Simulation summary

We ran DFT-r2SCAN on Sc$_3$Mg$_2$Zr$_3$ (#71) and found that its C44 is 56.8 GPa, its C55 is 52.1 GPa and its C66 is 43.7 GPa.
When Pt$_9$Ga$_3$B$_4$ (#190) is calculated with DFT-r2SCAN, the real relative permittivity (n² − k²) at 633 nm is 7.3 and the imaginary part of the dielectric function at 633 nm is 18.
When Sr$_2$SnSe$_5$ (#18) is calculated with r2SCAN+rVV10, the energy above hull (E$_{hull}$) is 0.0 meV per atom, the cohesive energy per atom is 4.00 eV/atom, the volumetric mass density is 5.30 g/cm^3 and the formation energy with SOC is -1.392 eV/atom. When it is measured, the density is 5.34 g/cm³ (orthorhombic, 200 K, calculated from X-ray cell).
When LiCaBi (#62) is calculated with r2SCAN+rVV10, the shear modulus is 27.3 GPa, the Young's modulus (Y) is 65.0 GPa, the ν is 0.19, the volumetric mass density is 5.53 g/cm^3, the bulk modulus (K) is 34.1 GPa and the Ranganathan–Ostoja-Starzewski anisotropy index is 0.52.
When a H interstitial defect in 2H delafossite copper indium oxide is calculated with r2SCAN with HSE06 band edges, the number of unpaired electrons per defect of charge +1 is 0.00 and the number of unpaired electrons per defect of charge 0 is 1.
We ran DD-RSH-CAM on vanadium on the W site in Ba$_3$W$_2$O$_9$ (#167) (remark: further charges may be stable) and found that its (+/0) thermodynamic transition level above the valence band edge is 2.23 eV, its (+/0) thermodynamic transition level below the conduction band edge is 4.23 eV, its (0/−) thermodynamic transition level above the valence band edge is 2.41 eV, its (0/−) thermodynamic transition level below the conduction band edge is 4.05 eV and its (−/2−) thermodynamic transition level above the valence band edge is 4.04 eV.
When Pnma SrZnO2(001) on Pnnm FeAs2(010) is calculated with r2SCAN+rVV10 with HSE06 band edges, the band offset VBM(SrZnO$_2$) − VBM(FeAs$_2$) is -1.97 eV and the band offset CBM(SrZnO$_2$) − CBM(FeAs$_2$) is 0.562 eV.
We ran r2SCAN+rVV10 on C9H14Br2N4 (P21/m) and found that its mean C Bader volume is 9.5 Å^3, its mean H Bader volume is 5.7 Å^3, its mean N Bader volume is 11.1 Å^3 and its mean Br Bader volume is 42.2 Å^3.
We ran r2SCAN+rVV10 shifted to the HSE06 gap on Ag$_2$PbMgCl$_6$ (#146) and found that its long-wavelength refractive index is 1.92, its high-frequency dielectric constant is 3.70, its refractive index at 589 nm is 1.97, its optical birefringence (λ → ∞) is 0.026, its Δn at 589 nm is 0.029 and its Abbe number is 29.
When the Zn 2p3/2 core level of ZnTe (P6422) is calculated with DFT-HSE06, the core-electron binding energy (CEBE) measured from the VB top is 1019.06 eV.
We ran DFT-r2SCAN on Y$_2$CrAuC (#123) and found that its resistivity–mean free path product along the worst axis is 26.6 ×10⁻¹⁶ Ω m² and its spin polarisation of the current is 19 %.
When Ba$_3$FeNb$_2$O$_9$ (#12) is calculated with r2SCAN+U, the max. atomic-sphere spin moment m$_s$ is 3.51 Bohr magnetons.
We ran DFT-r2SCAN on W$_2$B$_3$ (#44) and found that its resistivity–mean free path product along the worst axis is 12.1 ×10⁻¹⁶ Ω m².
When BaGa$_2$Te$_4$ (#66) is calculated with DFT (LDA) (remark: doubtful: it includes the strain energy of another functional's geometry), the E$_f$ is -0.74 eV/atom.
We ran DFT-r2SCAN on Ca$_2$Cu$_2$Zn (#15) and found that its C46 is -0.5 GPa.
We ran DFT-r2SCAN on CsO2 (C2/m) and found that its E$_f$ is -0.96 eV/atom. Measurements on CsO2 (I4/mmm) find a formation enthalpy of -286.2 kJ/mol (single crystal, 298 K).
When TlBiP$_2$Se$_6$ (#4) is calculated with r2SCAN, static, by perturbation theory, the powder average of the second-order non-linear coefficient d at zero frequency is 45.50 pm/V and the max. static d$_{eff}$ (all polarizations parallel) is 102.63 pm/V.
We ran optB86b-vdW on Y$_2$PtAl (#38) and found that its average DOS within approximately ±0.4 eV of the Fermi level is 0.930 states/eV per atom.
When Zr$_2$MoAu (#123) is calculated with PET-MAD-S 1.6 (machine-learned potential), the lowest q = 0 optical phonon frequency ν$_{opt}$ (minus sign if imaginary) is 93.71 cm⁻¹.
We ran DFT-r2SCAN on the (001) surface of ZrNi$_2$Si$_2$ (#139) (top layer Zr, then Si and, on the other side, top layer Si, then 2 Ni) and found that its γ$_{avg}$ is 2.28 J/m2 and its half the trace of the mean surface stress tensor (tensile positive) is -0.6 N/m.
When a missing Al atom in andalusite (Al$_2$SiO$_5$) (at (0, 0, 0.24), Wyckoff 4e, for the growth condition that minimizes the defect's E$_f$) is calculated with r2SCAN with HSE06 band edges, the formation energy at the VBM for charge state +2 is 4.53 eV, the formation energy at the VBM for charge state 0 is 6.47 eV, the formation energy at the VBM for charge state -2 is 9.87 eV and the formation energy at the VBM for charge state -3 is 14.15 eV.
We ran DFT-r2SCAN on KGaPo2 (I4/mcm) and found that its lowest q = 0 optical phonon frequency ν$_{opt}$ (minus sign if imaginary) is 44.83 cm⁻¹.
When YZn$_3$ (#63) is calculated with DFT-r2SCAN, the principal EFG component V$_{zz}$ at the Y site is 2.43 ×10²¹ V/m² and the EFG asymmetry (Y) is 0.32.
We ran DFT (LDA) on Zn$_2$OCl$_2$ (#70) and found that its effective mass of electrons is 0.30 mₑ.